Simulation summary

With DFT-LDA, we obtain for rock-salt ZrN (Fm-3m) a unit-cell volume of 92.67 Å³ and a number of atoms in the cell of 8.
Calculations on Ce₂AgS₄ (Fdd2, no. 43) with r²SCAN yield a unit-cell volume (56 atoms) of 1311 Å³ and a volume per atom of 23.41 Å³.
Calculations on InScZnO₄ (R3m, no. 160) with WC yield a unit-cell volume (hexagonal axes, 21 atoms) of 265.3 Å³.
With PET-OMAD-S (machine-learned potential), we obtain for Ba₃NBi (P6₃/mmc, no. 194) a unit-cell volume (Z = 2) of 334.1 Å³.
With r²SCAN, we obtain for Mo₂CrMn₃ (R-3m, no. 166) a unit-cell volume (hexagonal axes) of 221.8 Å³, a number of atoms in the cell of 18 and a volume per atom of 12.32 Å³.
With r²SCAN, we obtain for MgMnRh₂ (R-3m, no. 166) a unit-cell volume (hexagonal axes) of 170.5 Å³ and a number of formula units Z of 3.
Calculations on CsKBa4As2Br4 (Imm2) with PET-OMat-S (machine-learned potential) yield a unit-cell volume of 989.3 Å³ and a number of formula units Z of 2.
With PET-OMat-S (machine-learned potential), we obtain for L12 Pt₃Ga a unit-cell volume of 61.16 Å³ and a number of atoms in the cell of 4.
Calculations on Y₃InO₄Br₂ (P4/mmm, no. 123) with r²SCAN yield a unit-cell volume (10 atoms) of 199.2 Å³.
With r²SCAN, we obtain for cobalt metastannate (CoSnO₃) (R-3, no. 148) a unit-cell volume (hexagonal axes, Z = 6) of 341.3 Å³.
With r²SCAN, we obtain for bismuth-I a unit-cell volume (hexagonal axes, 6 atoms) of 220.3 Å³.
Calculations on PdNi₃Sn₄ (Pm, no. 6) with PET-OMAD-S (machine-learned potential) yield a unit-cell volume of 134.8 Å³ and a number of atoms in the cell of 8.